Calculated properties

Au1 Pt2 Sr6 in P-31m by DFT (r2SCAN) -> E_hull 18 meV atom⁻¹, cohesive energy 3.50 eV per atom, DOS at the Fermi level 0.48 per eV per atom, unrenormalized Sommerfeld coefficient γ0 10.26 mJ/(mol K²), theoretical density 5.28 g/cc, formation enthalpy with spin-orbit coupling -0.627 eV per atom
Ru5 Sc2 Si3 in Cmc2_1 by DFT (r2SCAN) -> E_hull 84 meV atom⁻¹, cohesive energy 6.06 eV per atom, DOS at the Fermi level 0.63 per eV per atom, unrenormalized Sommerfeld coefficient γ0 14.7 mJ/(mol K²), theoretical density 7.72 g/cc
FeRuP in P4/nmm by DFT (r2SCAN) -> E_hull 14 meV atom⁻¹, cohesive energy 5.19 eV per atom, DOS at the Fermi level 0.30 per eV per atom, unrenormalized Sommerfeld coefficient γ0 2.10 mJ/(mol K²), theoretical density 8.48 g/cc
Hf6Co5Cu in Immm by DFT (r2SCAN) -> E_hull 22 meV atom⁻¹, cohesive energy 5.83 eV per atom, DOS at the Fermi level 0.40 per eV per atom, unrenormalized Sommerfeld coefficient γ0 11.4 mJ/(mol K²), theoretical density 12.31 g/cc, formation enthalpy with spin-orbit coupling -0.360 eV per atom
YPtZn3 in P21/m by DFT (r2SCAN) -> E_hull 36 meV atom⁻¹, cohesive energy 3.49 eV per atom, DOS at the Fermi level 0.38 per eV per atom, unrenormalized Sommerfeld coefficient γ0 4.50 mJ/(mol K²), theoretical density 9.14 g/cc, formation enthalpy with spin-orbit coupling -0.635 eV per atom
Nb1 Ni12 Si3 in P4/mmm by DFT (r2SCAN) -> E_hull 15 meV atom⁻¹, cohesive energy 5.15 eV per atom, DOS at the Fermi level 0.22 per eV per atom, unrenormalized Sommerfeld coefficient γ0 8.2 mJ/(mol K²), theoretical density 8.45 g/cc
C3 Cr4 In3 Sc2 in C2/c by DFT (r2SCAN) -> E_hull 0.0 meV atom⁻¹, cohesive energy 4.62 eV per atom, DOS at the Fermi level 0.29 per eV per atom, unrenormalized Sommerfeld coefficient γ0 8.0 mJ/(mol K²), theoretical density 6.42 g/cc
Au1 Pd9 Zn2 in P4/mmm by DFT (r2SCAN) -> E_hull 18 meV atom⁻¹, cohesive energy 3.85 eV per atom, DOS at the Fermi level 0.93 per eV per atom, unrenormalized Sommerfeld coefficient γ0 26.2 mJ/(mol K²), theoretical density 11.99 g/cc, formation enthalpy with spin-orbit coupling -0.245 eV per atom
Co1 Cr2 Mn1 Se6 in R3 by DFT (r2SCAN) -> E_hull 93 meV atom⁻¹, cohesive energy 3.65 eV per atom, DOS at the Fermi level 0.32 per eV per atom, unrenormalized Sommerfeld coefficient γ0 7.5 mJ/(mol K²), theoretical density 5.92 g/cc
Sn12 Sr3 Y1 in P4/mmm by DFT (r2SCAN) -> E_hull 78 meV atom⁻¹, cohesive energy 3.42 eV per atom, DOS at the Fermi level 0.40 per eV per atom, unrenormalized Sommerfeld coefficient γ0 15.2 mJ/(mol K²), theoretical density 6.64 g/cc, formation enthalpy with spin-orbit coupling -0.381 eV per atom
La3Ni2Sn7 in Cmmm by DFT (r2SCAN) -> E_hull 0.0 meV atom⁻¹, cohesive energy 4.32 eV per atom, DOS at the Fermi level 0.34 per eV per atom, unrenormalized Sommerfeld coefficient γ0 9.6 mJ/(mol K²), theoretical density 7.62 g/cc, formation enthalpy with spin-orbit coupling -0.664 eV per atom
Ni4 Sc2 Si4 Zr1 in Immm by DFT (r2SCAN) -> E_hull 0.0 meV atom⁻¹, cohesive energy 5.52 eV per atom, DOS at the Fermi level 0.52 per eV per atom, unrenormalized Sommerfeld coefficient γ0 13.4 mJ/(mol K²), theoretical density 5.68 g/cc
C3 Si3 V4 Zr2 in C2/c by DFT (r2SCAN) -> E_hull 44 meV atom⁻¹, cohesive energy 6.29 eV per atom, DOS at the Fermi level 0.67 per eV per atom, unrenormalized Sommerfeld coefficient γ0 18.8 mJ/(mol K²), theoretical density 5.67 g/cc
In1 Mg2 Rh4 Sc1 in P4/mmm by DFT (r2SCAN) -> E_hull 0.0 meV atom⁻¹, cohesive energy 4.68 eV per atom, DOS at the Fermi level 0.36 per eV per atom, unrenormalized Sommerfeld coefficient γ0 6.80 mJ/(mol K²), theoretical density 8.27 g/cc
Al3 Ba1 Fe2 in Cmcm by DFT (r2SCAN) -> E_hull 71 meV atom⁻¹, cohesive energy 3.88 eV per atom, DOS at the Fermi level 0.57 per eV per atom, unrenormalized Sommerfeld coefficient γ0 7.98 mJ/(mol K²), theoretical density 4.68 g/cc
Cu14AuZn in Amm2 by DFT (r2SCAN) -> E_hull 20 meV atom⁻¹, cohesive energy 3.72 eV per atom, DOS at the Fermi level 0.29 per eV per atom, unrenormalized Sommerfeld coefficient γ0 10.9 mJ/(mol K²), theoretical density 9.96 g/cc, formation enthalpy with spin-orbit coupling -0.016 eV per atom